{"compound": "BiZnO₃", "space_group": "R3", "method": "DFT-r2SCAN", "n-type DOS effective mass [m_0]": 1.2, "CB effective density of states at 300 K [cm⁻³]": 3.3e+19, "energy difference between the first and second conduction bands [eV]": 3.09, "effective mass of holes [m_0]": 2.5, "effective hole mass for density of states calculations [m_0]": 7.9, "hole effective density of states (Nv) at 300 K [cm⁻³]": 5.6e+20}
{"compound": "Fe₂NiAu", "space_group": "P4/mmm", "method": "r2SCAN with spin–orbit coupling", "Au orbital moment for magnetization along the c axis [Bohr magnetons]": 0.052, "orbital contribution to the Au magnetic moment with spins oriented along the a axis [Bohr magnetons]": 0.055}
{"compound": "KY(TeO3)2", "space_group": "Pnma", "method": "DFT-r2SCAN", "static dielectric constant": 9.4}
{"compound": "GdTaₓNb₁₋ₓO₄ (x = 0.5)", "space_group": "C2/c", "system": "randomly mixed alloy", "method": "DFT-HSE06", "calculated E_g [eV]": 5.34}
{"compound": "Ta₂Cr₃Si(11-21) surface", "space_group": "P6₃/mmc", "system": "no spin", "method": "DFT-r2SCAN", "surface energy per unit area [J/m2]": 3.41}
{"compound": "Pt₄Au₂Si₇", "space_group": "C2/m", "method": "DFT-r2SCAN", "mean Bader atomic volume of platinum [Å³]": 22.5, "mean Bader atomic volume of gold [Å³]": 21.2, "mean Bader atomic volume of silicon [Å³]": 11.7}
{"compound": "VSnO₄", "space_group": "Pmc2₁", "method": "CHGNet 0.3.0 (machine-learned potential)", "remark": "without LO-TO splitting", "ω_max(Γ) [cm^-1]": 619}
{"compound": "Y3RhIr2In3", "space_group": "P-62m", "method": "DFT-r2SCAN", "principal component of the electric field gradient at the yttrium site [×10²¹ V/m²]": -3.28, "Y-site field-gradient asymmetry parameter": 0.84, "principal component of the electric field gradient at the rhodium site [×10²¹ V/m²]": 5.53, "Rh-site field-gradient asymmetry parameter": 0.00, "principal component of the electric field gradient at the indium site [×10²¹ V/m²]": -2.85, "In-site field-gradient asymmetry parameter": 0.53}
{"compound": "diamond cubic Si", "space_group": "Fd-3m", "system": "Ga on Si's site next to interstitial Fe", "method": "DFT-r2SCAN", "remark": "at or just beyond a band edge in HSE06", "E(0/-) - E_VBM [eV]": 0.62}
{"compound": "Gd(NO₃)(OH)₂", "space_group": "P2₁", "method": "vdW-DF3-opt2", "formation energy from the elements [eV per atom]": -1.63}
{"compound": "NdMn2O5", "space_group": "Pbam", "system": "at 300 K", "method": "r2SCAN+U", "frequency ω at which the normalized cumulative κ_L reaches 50% [cm^-1]": 65, "frequency ω at which the normalized cumulative κ_L reaches 90% [cm^-1]": 165}
{"compound": "Ta₂CrFe", "space_group": "Pm-3m", "method": "MACE-MPA-0 (machine-learned potential)", "bulk modulus [GPa]": 248}
{"compound": "AuGa4Sb", "space_group": "R-3m", "method": "DFT-HSE06", "remark": "without LO-TO splitting", "ω_max(Γ) [cm^-1]": 159}
{"compound": "Sr₂CaZn₆", "space_group": "P6/mmm", "method": "DFT-r2SCAN", "intensity reflection coefficient at 450 nm [%]": 66, "intensity reflection coefficient at 550 nm [%]": 66, "intensity reflection coefficient at 633 nm [%]": 74, "intensity reflection coefficient at 650 nm [%]": 78}
{"compound": "Tb₂Ti₂O₅S₂", "space_group": "I4/mmm", "system": "Vac_O defect, site 8g at 0 0.5 0.1", "method": "r2SCAN with HSE06 band edges", "remark": "further charges may be stable; 4f levels left out", "E(2+/0) - E_VBM [eV]": 1.50, "E_CBM - E(2+/0) [eV]": 0.39}
{"compound": "ordered CuTe₀.₂₅S₀.₇₅", "space_group": "Pmn2₁", "method": "DFT-r2SCAN", "partial DOS of Cu 3d states at E_F per eV and Cu atom": 0.48, "partial DOS of Te 5s states at E_F per eV and Te atom": 0.011, "partial DOS of Te 5p states at E_F per eV and Te atom": 1.33, "partial DOS of S 3p states at E_F per eV and S atom": 0.67}
{"compound": "ordered In₀.₆Al₀.₄As", "space_group": "R3m", "system": "at 3 GPa", "method": "DFT-r2SCAN", "volume per atom [Å^3/atom]": 25.1}
{"compound": "Hf₂RuIn", "space_group": "P4/mmm", "method": "DFT-r2SCAN", "D(E_F) [per eV per atom]": 0.66}
{"compound": "La₃MgIr", "space_group": "P-1", "method": "DFT-r2SCAN", "elastic shear modulus [GPa]": 10.1, "E [GPa]": 26.9, "ν": 0.33, "theoretical density [g cm⁻³]": 6.72, "bulk modulus [GPa]": 18.3, "universal anisotropic index": 6.1}
{"compound": "Ta₃Nb₂Mo", "space_group": "Cmmm", "method": "DFT-PBEsol", "mean density of states in a window of roughly ±0.4 eV centred on E_F [states/eV per atom]": 1.148, "mixing energy relative to Nb₅Mo and Ta₅Mo in the Cmmm structure [meV atom⁻¹]": -17.66}
{"compound": "TlSmS₂", "space_group": "R-3m", "method": "r2SCAN+rVV10", "bulk modulus [GPa]": 51}
{"compound": "Cu₂NiBS₄", "space_group": "I-4", "method": "DFT-r2SCAN", "formation energy from the elements [eV per atom]": -0.43}
{"compound": "CuAu₂F₁₂", "space_group": "C2/c", "method": "DFT-r2SCAN", "bulk modulus [GPa]": 35}
{"compound": "chalcopyrite BeSiAs2", "space_group": "I-42d", "method": "HSE06 with spin–orbit coupling", "undoped conductivity σ divided by scattering time τ at 900 K [×10¹⁸ per Ω m s]": 0.00067}